Simulation summary

crystal & symmetry & theory & result \\
\hline
Fe2Ni5Ga & Cmmm & DFT-r2SCAN & volume of the unit cell 180.3 Å³; number of formula units Z 2 \\
ordered Ga0.8Al0.2Sb0.2As0.8 & Cm & DFT-PBE & volume of the unit cell 500.2 Å³; number of atoms in the cell 20 \\
NdCoSi & P4/nmm & r²SCAN+rVV10 & volume of the unit cell (Z = 2) 112.5 Å³ \\
CrWCl6 & Cm & DFT-r2SCAN & volume of the unit cell 748.2 Å³; number of formula units Z 4 \\
BaAgI3 & C2/m & DFT-PBEsol & volume of the unit cell 780.6 Å³; number of formula units Z 4; volume per atom 39.03 Å³ \\
ruthenium dioxide & I41/amd & GFN1-xTB (tight binding) & volume of the unit cell 146.2 Å³; number of formula units Z 4 \\
Ca5As3H & P63/mcm & DFT-HSE06 & volume of the unit cell 412.9 Å³; number of formula units Z 2; volume per atom 22.94 Å³ \\
Mg2PtAg & P4/mmm & PET-OMAD-S (machine-learned potential) & volume of the unit cell 66.09 Å³; number of formula units Z 1 \\
TaMo2 & Cmme & PET-OMat-S (machine-learned potential) & volume of the unit cell (12 atoms) 198.7 Å³ \\
BaDy2NiO5 & Immm & r²SCAN+U & volume of the unit cell 245.7 Å³; number of formula units Z 2 \\
MnPt8 & I4/mmm & DFT-PBEsol & volume of the unit cell (Z = 2) 266.1 Å³ \\
NbNiSi & Pnma & DFT-PBEsol & volume of the unit cell (Z = 4) 158.7 Å³ \\
NaTlWS4 & P21/m & r²SCAN+rVV10 & volume of the unit cell (14 atoms) 369.5 Å³; volume per atom 26.39 Å³ \\
Mg4AuSn & Pnma & DFT-r2SCAN & volume of the unit cell (Z = 4) 508.8 Å³; volume per atom 21.20 Å³ \\
Ag9Pt & P4/mmm & DFT-HSE06 & volume of the unit cell 173.8 Å³; number of atoms in the cell 10 \\
HfAg & P4/nmm & MS2 & volume of the unit cell (4 atoms) 75.24 Å³; volume per atom 18.81 Å³ \\